Computed values

Q: What does r²SCAN+rVV10 give for Na2ZnSiS4 in Pc?
A: The density is 2.59 g/cc, the formation energy with respect to competing phases is 29 meV atom⁻¹ and the cohesive energy per atom is 3.74 eV/atom.

Task: estimate the DFT-LDA result for AcTe in Pm-3m.
Answer: density 9.40 g/cc and DOS at E_F 0.99 per eV per atom

Q: What does r²SCAN+D4 give for SiH4 in P21/c?
A: The density is 0.85 g/cc and the formation energy with respect to competing phases is 1 meV atom⁻¹.

Task: estimate the r²SCAN+rVV10 result for PoTe in P4/mmm.
Answer: density 8.16 g/cc, formation energy with respect to competing phases 52 meV atom⁻¹, cohesive energy per atom 2.43 eV/atom and DOS at E_F 0.56 per eV per atom

Task: estimate the r2SCAN meta-GGA result for Be₄MoN₄ in P6₃/mmc.
Answer: density 4.47 g/cc, cohesive energy per atom 5.37 eV/atom and DOS at E_F 0.09 per eV per atom

Task: estimate the r²SCAN+rVV10 result for CaLa2Te4 in I-42d.
Answer: density 6.13 g/cc, formation energy with respect to competing phases 19 meV atom⁻¹ and cohesive energy per atom 4.83 eV/atom

Task: estimate the r2SCAN meta-GGA result for K₂TaWO₆ in I4/mmm.
Answer: density 7.23 g/cc, formation energy with respect to competing phases 13 meV atom⁻¹, cohesive energy per atom 6.08 eV/atom and DOS at E_F 0.17 per eV per atom

Q: What does r2SCAN meta-GGA give for OsGe₂ in C2/m?
A: The density is 11.82 g/cc, the formation energy with respect to competing phases is -11 meV atom⁻¹ and the cohesive energy per atom is 5.35 eV/atom.
Measurements on it find a density of 11.9 g/cm³ (monoclinic, X-ray density).

Q: What does DFT-LDA give for Li₂HgSn in I4/mmm?
A: The density is 7.79 g/cc and the DOS at E_F is 0.23 per eV per atom.

Task: estimate the r²SCAN+rVV10 result for Na₂PtBr₆ in R-3.
Answer: density 4.84 g/cc, formation energy with respect to competing phases 6 meV atom⁻¹ and cohesive energy per atom 2.92 eV/atom

Task: estimate the DFT (PBEsol) result for LaFe₂P₂ in I4/mmm.
Answer: density 6.79 g/cc and DOS at E_F 0.76 per eV per atom

Q: What does r2SCAN meta-GGA give for LuMg2AlSe5 in P-3m1?
A: The density is 4.94 g/cc, the formation energy with respect to competing phases is 47 meV atom⁻¹ and the cohesive energy per atom is 4.15 eV/atom.

Task: estimate the r2SCAN meta-GGA result for SrBe(OH)4 in P21.
Answer: density 3.08 g/cc, formation energy with respect to competing phases 24 meV atom⁻¹ and cohesive energy per atom 4.51 eV/atom

Q: What does r2SCAN meta-GGA give for TiPN₃ in Pmc2₁?
A: The density is 3.34 g/cc and the cohesive energy per atom is 5.49 eV/atom.

Q: What does DFT (PBE) give for LaMgPd in P-62m?
A: The density is 6.15 g/cc, the formation energy with respect to competing phases is -17 meV atom⁻¹, the cohesive energy per atom is 3.81 eV/atom and the DOS at E_F is 0.78 per eV per atom.

Task: estimate the DFT (PBE) result for TiFe2As in I4/mmm.
Answer: density 7.94 g/cc, formation energy with respect to competing phases 179 meV atom⁻¹, cohesive energy per atom 4.86 eV/atom and DOS at E_F 0.34 per eV per atom